| compound | space group | method | result |
|---|---|---|---|
| Ag2PdBr4 | Cmce | r2SCAN+rVV10 | E_hull 15 meV atom⁻¹; cohesive energy of the solid 2.79 eV per atom; ρ_calc 5.89 g/cm3 |
| Mg2CdSe3 (magnesium cadmium selenide) | Cc | r2SCAN+rVV10 | E_hull 17 meV atom⁻¹; cohesive energy of the solid 3.39 eV per atom; ρ_calc 4.11 g/cm3 |
| Cs5ISe2 | I4/mcm | r2SCAN+rVV10 | E_hull 34 meV atom⁻¹; cohesive energy of the solid 2.75 eV per atom; ρ_calc 4.34 g/cm3; formation enthalpy with spin-orbit coupling -1.403 eV per atom |
| LiBiNpS4 (lithium bismuth neptunium sulfide) | Imma | r2SCAN+rVV10 | E_hull 21 meV atom⁻¹; cohesive energy of the solid 4.33 eV per atom; ρ_calc 5.39 g/cm3; formation enthalpy with spin-orbit coupling -1.213 eV per atom |
| KAcSnS3 (potassium actinium tin sulfide) | P2_1/m | r2SCAN+rVV10 | E_hull 84 meV atom⁻¹; cohesive energy of the solid 4.47 eV per atom; ρ_calc 4.14 g/cm3; formation enthalpy with spin-orbit coupling -1.551 eV per atom |
| ordered Cs1.5Li0.5CoBr4 | P-3m1 | r2SCAN+U+rVV10 | E_hull 30 meV atom⁻¹; ρ_calc 4.03 g/cm3 |
| Ba2Mn3O8 (barium manganese oxide) | C2/m | r2SCAN+U | E_hull 70 meV atom⁻¹; ρ_calc 5.33 g/cm3 |
| C15H16N2O5 | P2_1 | r2SCAN+rVV10 | E_hull 249 meV atom⁻¹; cohesive energy of the solid 4.91 eV per atom; ρ_calc 1.48 g/cm3 |